Ti2V3Pd (space group R-3m); r²SCAN; volume of the unit cell (hexagonal axes) 268.5 Å³; number of formula units Z 3; volume per atom 14.92 Å³
TiMn<sub>2</sub>Pt<sub>9</sub> (space group No. 123); r²SCAN; volume of the unit cell (Z = 1) 179.9 Å³; volume per atom 14.99 Å³
Ag2Ga2SeS3 (space group C2); r2SCAN+rVV10; volume of the unit cell 351.8 Å³; number of formula units Z 2
In<sub>2</sub>AlAs<sub>3</sub> (space group No. 156); MACE-MPA-0+D3(BJ) (machine-learned potential); volume of the unit cell (Z = 2) 318.2 Å³
barium sulfate (BaSO<sub>4</sub>) (space group No. 62); AM05; volume of the unit cell 350.6 Å³; number of formula units Z 4; volume per atom 14.61 Å³
AuIn<sub>2</sub>AsTe<sub>2</sub> (space group No. 121); r²SCAN; volume of the unit cell 1567 Å³; number of atoms in the cell 48; volume per atom 32.64 Å³
V12Al3C8 (space group P63/mcm); r²SCAN; volume of the unit cell 495.9 Å³; number of formula units Z 2
NdRh2As2 (space group P4/nmm, no. 129); r²SCAN; volume of the unit cell 181.4 Å³; number of formula units Z 2
KLiBeF4 (space group R3); r2SCAN+rVV10; volume of the unit cell (hexagonal axes, 21 atoms) 294.0 Å³
NbRuCu<sub>4</sub> (space group No. 216); MACE-MPA-0 (machine-learned potential); volume of the unit cell (24 atoms) 311.6 Å³
Pt<sub>2</sub>S<sub>2</sub>SeTe (space group No. 156); LDA; volume of the unit cell 117.2 Å³; number of formula units Z 1; volume per atom 19.53 Å³
NaLi<sub>2</sub>Ac<sub>3</sub>Sb<sub>3</sub>H<sub>3</sub> (space group No. 146); MACE-MPA-0 (machine-learned potential); volume of the unit cell (hexagonal axes, 36 atoms) 783.1 Å³
Na<sub>2</sub>LiGe<sub>3</sub>S<sub>6</sub> (space group No. 2); HSE06; volume of the unit cell 579.1 Å³; number of formula units Z 2
Na<sub>2</sub>Cr<sub>2</sub>SnO<sub>6</sub> (space group No. 12); PBE+U; volume of the unit cell (22 atoms) 273.9 Å³
ZrSnSi<sub>2</sub>O<sub>8</sub> (space group No. 82); rigid-ion Morse (force field); volume of the unit cell (24 atoms) 239.2 Å³
MgSc<sub>2</sub>Cd (space group No. 123); r²SCAN; volume of the unit cell 89.32 Å³; number of atoms in the cell 4